Computed values

We ran r2SCAN+U on Cu16FeO24Sr7 in Cm, #8 and found that its cell volume (96 atoms) is 1254 Å³.
We ran r2SCAN+rVV10 on Na(HF)2F·H2O in C2/m, #12 and found that its cell volume is 396.0 Å³, its number of formula units Z is 4 and its volume per atom is 11.00 Å³.
We ran PBE on Be3Rh in P63/mmc, #194 and found that its cell volume (Z = 2) is 75.44 Å³.
When beta-N4Si3 is calculated with CHGNet 0.3.0+D3(BJ) (machine-learned potential), the cell volume is 146.0 Å³, the number of atoms in the cell is 14 and the volume per atom is 10.43 Å³.
We ran r²SCAN on HMnO2 in P21, #4 and found that its cell volume (8 atoms) is 66.08 Å³.
We ran HSE06 on PdPtScZn in I-4m2, #119 and found that its cell volume (Z = 2) is 125.8 Å³.
When AgAu4Sn in C2/m, #12 is calculated with r²SCAN, the cell volume is 220.4 Å³ and the number of formula units Z is 2.
When Co2Sb2TaV in P-4m2, #115 is calculated with HSE06, the cell volume is 102.2 Å³ and the number of atoms in the cell is 6.
When dolomite-type B2MgO6Sn is calculated with r²SCAN, the cell volume (hexagonal axes, Z = 3) is 287.4 Å³.
We ran PBE on CaSnZr2O6 in Pmm2 and found that its cell volume is 152.9 Å³, its number of atoms in the cell is 10 and its volume per atom is 15.29 Å³.
When C2PSbZr4 in P-6m2, #187 is calculated with PBEsol, the cell volume is 131.2 Å³ and the number of formula units Z is 1.
We ran r²SCAN on Ca2MgNi7B2 in R3m and found that its cell volume (hexagonal axes) is 448.9 Å³ and its number of formula units Z is 3.
When IrNiGe2 in Pmn21 is calculated with MACE-MPA-0 (machine-learned potential), the cell volume (8 atoms) is 119.4 Å³.
When orthorhombic Cl2Zn is calculated with PET-MAD-S 1.6 (machine-learned potential), the cell volume is 309.9 Å³ and the number of atoms in the cell is 12.
When GeNiPd in P4/nmm, #129 is calculated with PET-OMat-S (machine-learned potential), the cell volume is 83.00 Å³ and the number of atoms in the cell is 6.
When Sc3Sn in Pm-3m is calculated with r²SCAN, the cell volume (4 atoms) is 92.08 Å³ and the volume per atom is 23.02 Å³.
When ScBa2TaO6 in Amm2 is calculated with MACE-MPA-0 (machine-learned potential), the cell volume (Z = 2) is 291.4 Å³.
When GeSi in Fm-3m, #225 is calculated with GFN1-xTB (tight binding), the cell volume is 147.4 Å³, the number of formula units Z is 4 and the volume per atom is 18.42 Å³.
We ran r²SCAN on Al4GaInSb6 in Cm, #8 and found that its cell volume is 727.6 Å³ and its number of atoms in the cell is 24.
We ran r²SCAN on AlB18Ti8 in P6/mmm, #191 and found that its cell volume (Z = 1) is 229.2 Å³.
When V5B2HSe in I4/mcm is calculated with r²SCAN, the cell volume is 364.0 Å³ and the number of atoms in the cell is 36.
We ran r2SCAN+D3(BJ) on IrRhW2 in I4/mmm, #139 and found that its cell volume (Z = 2) is 116.8 Å³ and its volume per atom is 14.60 Å³.
When S2Sr in I4/mcm, #140 is calculated with r2SCAN+rVV10, the cell volume is 283.8 Å³ and the number of atoms in the cell is 12.
When Co2GeNSr in Cmcm, #63 is calculated with PBEsol, the cell volume is 279.9 Å³ and the number of formula units Z is 4.
We ran revTPSS on Ge3MoSi3W2 in I4mm, #107 and found that its cell volume is 253.1 Å³ and its number of formula units Z is 2.
We ran PET-OMat-S (machine-learned potential) on CaInLaTe3 in Cmcm, #63 and found that its cell volume is 980.1 Å³, its number of formula units Z is 4 and its volume per atom is 40.84 Å³.
We ran r²SCAN on Cu8InNi4Sn3 in I4mm, #107 and found that its cell volume is 430.5 Å³, its number of atoms in the cell is 32 and its volume per atom is 13.45 Å³.
We ran r²SCAN on CaN2OW in Pna21, #33 and found that its cell volume (Z = 4) is 243.6 Å³.
We ran r²SCAN on Ba2MgAsP in Cmc21 and found that its cell volume (20 atoms) is 631.8 Å³.
We ran r2SCAN+rVV10 on Na2Pb3Se6U in C2/m, #12 and found that its cell volume is 659.8 Å³, its number of formula units Z is 2 and its volume per atom is 27.49 Å³.
When Co3Cu2NiS8 in R3m, #160 is calculated with r²SCAN, the cell volume (hexagonal axes) is 632.1 Å³, the number of atoms in the cell is 42 and the volume per atom is 15.05 Å³.
We ran PBEsol on Al2In5Sb7 in I-4m2, #119 and found that its cell volume (28 atoms) is 922.7 Å³ and its volume per atom is 32.95 Å³.